DFT-r2SCAN run on Ca8Pt2In in C2/m finished: bandwidth of hyperbolic dispersion = 0.00 eV, mean interband ε″ (800–2500 nm) = 32
DFT-r2SCAN run on V6CrRh in Cmmm finished: average Bader volume per V atom = 11.7 Å³, average Bader volume per Cr atom = 13.7 Å³, average Bader volume per Rh atom = 19.8 Å³
DFT-r2SCAN run on AgHg2BS4 in Pmn21, self-trapped hole (remark: no self-trapped carrier was found) finished: polaron binding energy = 0.00 eV
r2SCAN+SOC run on SrLaScO4 in Cmc21, electrons finished: 300 K Seebeck coefficient when doped to 1e+18 carriers per cubic centimeter = -529 uV/K, 300 K Seebeck coefficient when doped to 1e+19 carriers per cubic centimeter = -334 uV/K, 300 K Seebeck coefficient when doped to 1e+20 carriers per cubic centimeter = -160 uV/K, 300 K Seebeck coefficient when doped to 1e+21 carriers per cubic centimeter = -35 uV/K
r2SCAN+rVV10 run on ScTi2Te4 in C2/m finished: intraband plasma frequency = 1.21 eV, Fermi-surface rms average of vF = 1.88 ×10⁵ m/s, resistivity–mean free path product (ρλ) = 66.2 ×10⁻¹⁶ Ω m², ħω_p,min = 0.42 eV, Drude plasma energy (maximum over directions) = 1.95 eV, best-axis ρλ = 26.1 ×10⁻¹⁶ Ω m²
DFT-PBEsol run on LaSb2B2N in I4/mmm (remark: without LO-TO splitting) finished: highest optical phonon frequency at Γ = 1462 cm-1
DFT-PBEsol run on Ge3Si6C in Cm, -1.5% strain applied along the [001] axis finished: lowest zone-centre optic mode frequency (negative when imaginary) = 91.29 cm-1
r2SCAN+U run on RbMgTiF6 in Imma finished: EFG Vzz (Rb) = -1.27 ×10²¹ V/m², rubidium electric field gradient (EFG) asymmetry parameter = 0.28, magnitude of e²qQ/h at the Rb site = 4.10 MHz, highest Rb NQR frequency = 2.08 MHz, EFG Vzz (Mg) = -1.43 ×10²¹ V/m², magnesium electric field gradient (EFG) asymmetry parameter = 0.15
r2SCAN+rVV10 run on Na2SrMgBi2 in Pmc2_1 finished: energy above the hull (EAH) = 0.0 meV/atom, cohesive energy = 2.58 eV atom⁻¹, theoretical density = 5.19 g/cm³, ΔHf (incl. SOC) = -0.707 eV atom⁻¹
r2SCAN with HSE06 band edges run on w-AlN, oxygen interstitial defect (O_{i}), at the chemical potential limit most favorable to the defect finished: formation energy at the VBM for charge state +2 = 4.18 eV, formation energy at the VBM for charge state +1 = 4.15 eV, formation energy at the VBM for charge state 0 = 5.35 eV, formation energy at the VBM for charge state -1 = 9.18 eV, formation energy at the VBM for charge state -2 = 12.10 eV
DFT-r2SCAN run on SrInGa3 in Cmcm finished: unscreened intraband plasma energy = 4.32 eV, smallest eigenvalue of the unscreened plasma frequency tensor = 2.34 eV, lowest volume plasmon energy Ep = 12.31 eV, plasmonic quality factor −ε1/ε2 at 633 nm = 0.01, solar absorptance αs (opaque) = 39 %, visible light transmittance of a 10 nm film = 18 %
r2SCAN+rVV10 run on Cr(110)/rutile-structured TiO2(100) (remark: this method failed a lab check: a work of adhesion's change between two substrates) finished: contact angle (CA) = 114 °
r2SCAN shifted to the HSE06 gap run on La2TiPdAs2O2 in P-4m2 finished: calculated optical absorption onset relative to Eg = 0.35 eV, threshold energy for direct absorption of 10 per micrometer = 1.42 eV, direct absorption coefficient at 589 nm = 16 per μm, ideal solar cell efficiency for a 0.5 μm thick absorber with direct absorption only = 15.3 %
r2SCAN+rVV10 run on Pu2SeS2 in Immm finished: energy offset ΔE to the next same-spin valence band = 0.00 eV
DFT-HSE06 run on InGaAlSb3 in Imm2, (001) surface, ending in half a plane of In over Sb and Ga, from the bulk band edges finished: E_vac − E_CBM = 3.5 eV
LMBJ run on BaNa2GeSSe3 in Cm finished: conduction-band effective mass = 0.62 m_0